Computed values

| Compound | Symmetry | System | Method | Surface energy [J/m²] |
|---|---|---|---|---|
| Eu2PBr | R-3m | (11-20) surface, 6.3 Å film | PET-OMat-S (machine-learned potential) | 0.67 |
| TaBi3O7 (001) | P-1, No. 2 | - | r2SCAN+rVV10 | 0.58 |
| Au2La (10-10) | P6/mmm, No. 191 | Au termination above La | r²SCAN | 1.13 |
| Nb2Au3Ag3Te8 (11-20) | R3m, No. 160 | - | r2SCAN+rVV10 | 0.55 |